Simulation summary

monoclinic Fe2InO4 [#12]
functional: r2SCAN+U
elastic constant C44: 65.7 GPa
elastic constant C55: 63.3 GPa
elastic constant C66: 48.1 GPa
elastic constant C15: 15.3 GPa
elastic constant C25: -5.0 GPa
elastic constant C35: -2.0 GPa

monoclinic TiPt3Al [#15]
functional: r2SCAN
elastic constant C44: 55.4 GPa
elastic constant C55: 79.4 GPa
elastic constant C66: 69.9 GPa
elastic constant C15: 20.7 GPa
elastic constant C25: -41.1 GPa
elastic constant C35: 8.9 GPa

rhombohedral La6RuIr2Pd [#146]
functional: r2SCAN
elastic constant C11: 72.1 GPa
elastic constant C12: 41.0 GPa
elastic constant C13: 40.3 GPa
elastic constant C33: 74.7 GPa
elastic constant C44: 21.6 GPa
elastic constant C14: -0.9 GPa

tetragonal Cu4Zn5 [#139]
functional: r2SCAN
elastic constant C11: 177 GPa
elastic constant C12: 80.2 GPa
elastic constant C13: 128 GPa
elastic constant C33: 134 GPa
elastic constant C44: 91.8 GPa
elastic constant C66: 43.3 GPa